Calculated properties

## ScFe3Si2 (P6/mmm)
r²SCAN results
cell volume (Z = 1): 80.58 Å³
volume per atom: 13.43 Å³